Computed values

| crystal | space group | system | theory | result |
|---|---|---|---|---|
| TaF5 | I4/mmm, tetragonal | - | r²SCAN+rVV10 | net magnetic moment μ 0.0 μB per atom |
| Ga6PtSi2O9 | Fm-3m, cubic | gap: G0W0 | the Bethe-Salpeter equation (on r²SCAN's bands) | BSE binding energy of the lowest singlet exciton 0.169 eV; energy separation from S_1 to the first bright excitonic state 20 meV; energy of the first non-dark singlet exciton relative to the lowest singlet 20 meV; total oscillator strength f_tot of the first bright exciton 0.52 per nm³; lowest bright exciton oscillator strength for optimally polarised light 0.5 per nm³; E(S_1) − E(T_1) 43.6 meV |
| V | Im-3m, cubic | +0.5% biaxial strain in the (001) plane | MEAM (force field) | elastic strain energy 0.495 meV per atom; average in-plane stress (tensile positive) 1.139 GPa |
| zincblende CdSe | - | -0.8% biaxial strain in the (001) plane | Stillinger-Weber (force field) | elastic strain energy 1.049 meV per atom; average in-plane stress (tensile positive) -0.767 GPa |
| LiSnF3 | R3m | - | DFT (r2SCAN) | net magnetic moment μ 0.0 μB per atom |
| BaLiAs7 | Ama2, orthorhombic | - | r²SCAN+rVV10 | calculated density 4.47 g/cm³; energy relative to competing phases 55 meV per atom; E_coh per atom 3.24 eV atom⁻¹ |
| Be4KGeAs2 | P4mm, tetragonal | - | DFT (r2SCAN) | calculated density 3.57 g/cm³; E_coh per atom 3.35 eV atom⁻¹; DOS at the Fermi level 0.096 per eV per atom |
| PtNiS2 | Pmmm, orthorhombic | - | DFT (r2SCAN) | calculated density 7.71 g/cm³; energy relative to competing phases 25 meV per atom; E_coh per atom 4.55 eV atom⁻¹; DOS at the Fermi level 0.07 per eV per atom |